DFT results

When LaIrCuGa5 (Imm2) is calculated with DFT (r2SCAN), the elastic constant (C11) is 144 GPa, the elastic constant (C12) is 76.5 GPa, the elastic constant (C13) is 57.9 GPa, the elastic constant (C22) is 167 GPa, the elastic constant (C23) is 84.3 GPa and the elastic constant (C33) is 146 GPa.